Calculated properties

Formula, Space group, Theory, Result
YAuCu, I4mm, r2SCAN+SOC, conventional cell volume 115.2 Å³; number of atoms in the cell 6
GdNi, "Pm-3m, cubic", PBE, conventional cell volume (2 atoms) 39.70 Å³
La2BiAlO6, Fm-3m, LDA, conventional cell volume (40 atoms) 532.5 Å³
CeB3C3, "R3m, rhombohedral", PET-OMat-S (machine-learned potential), "conventional cell volume (hexagonal axes, Z = 3) 204.6 Å³"
CsSrGaCl6, "P312, trigonal", MS-B86bl, conventional cell volume (Z = 1) 345.1 Å³
inverse spinel Cd2SnO4, "Imma, orthorhombic", r²SCAN, conventional cell volume (28 atoms) 392.3 Å³
Mn3SiO8, "C2/m, monoclinic", r²SCAN, conventional cell volume (24 atoms) 211.7 Å³; volume per atom 8.820 Å³
K, Im-3m, SCAN, conventional cell volume (2 atoms) 145.0 Å³; volume per atom 72.49 Å³
Sc2HfCo9, "R-3m, rhombohedral", r²SCAN, "conventional cell volume (hexagonal axes, Z = 3) 473.0 Å³"
VTaCSe2, P3m1, r2SCAN+D3(BJ), conventional cell volume (5 atoms) 79.87 Å³
Na2CdSiSe4, I-42m, PET-MAD-S 1.6 (machine-learned potential), conventional cell volume (16 atoms) 447.6 Å³
YW3B2, P6/mmm, PBE, conventional cell volume 89.16 Å³; number of atoms in the cell 6
La4SeSI4, R-3m, optB86b-vdW, conventional cell volume (hexagonal axes) 1033 Å³; number of formula units Z 3
InGaSe2, "P3m1, trigonal", r2SCAN+D3(BJ), conventional cell volume 215.6 Å³; number of formula units Z 2; volume per atom 26.94 Å³
PtZn3Se3Te, P4/mmm, PBEsol, conventional cell volume 152.4 Å³; number of atoms in the cell 8
Ru2Ni2GeSi, "P4mm, tetragonal", PBEsol, conventional cell volume (6 atoms) 74.54 Å³
CdSr2IrO5, "Immm, orthorhombic", SevenNet-0 (machine-learned potential), conventional cell volume 269.7 Å³; number of atoms in the cell 18
Sc2Sb, "P4/nmm, tetragonal", OFR2, conventional cell volume (Z = 2) 136.5 Å³
WPdNi2Ge2, "P4mm, tetragonal", HISS, conventional cell volume (Z = 1) 79.60 Å³
BaBi4Sb3, "Pm-3m, cubic", r²SCAN, conventional cell volume (Z = 1) 285.0 Å³; volume per atom 35.63 Å³
Al4Se3S2, "C2/m, monoclinic", r²SCAN, conventional cell volume (18 atoms) 353.7 Å³; volume per atom 19.65 Å³
LuThAl6, "P-6m2, hexagonal", r²SCAN, conventional cell volume 160.1 Å³; number of atoms in the cell 8
Ag3SnP7, P21/m, MACE-MPA-0 (machine-learned potential), conventional cell volume (Z = 2) 453.0 Å³
Al2PAs, R3m, LDA, conventional cell volume (hexagonal axes) 507.5 Å³; number of atoms in the cell 24
Pb4CdS4Se, "R3m, rhombohedral", HSE06, conventional cell volume (hexagonal axes) 772.0 Å³; number of formula units Z 3
YWB4, Cmmm, PBE, conventional cell volume (Z = 4) 255.4 Å³; volume per atom 10.64 Å³
CdZn3STe3, Pmm2, Stillinger-Weber (force field), conventional cell volume (8 atoms) 218.7 Å³
Ba8Bi2O11, P21/c, r²SCAN, conventional cell volume 849.2 Å³; number of formula units Z 2; volume per atom 20.22 Å³
TiNbCu4, Immm, r²SCAN, conventional cell volume (Z = 2) 158.8 Å³; volume per atom 13.23 Å³
Mg4Zn3O7, "Cm, monoclinic", rigid-ion Morse (force field), conventional cell volume 261.0 Å³; number of formula units Z 2; volume per atom 9.322 Å³
La3Y2, "R-3m, rhombohedral", PBEsol, conventional cell volume (hexagonal axes) 492.8 Å³; number of atoms in the cell 15
Ta2AlC MAX phase, P63/mmc, PET-OMat-S (machine-learned potential), conventional cell volume (Z = 2) 116.3 Å³; volume per atom 14.54 Å³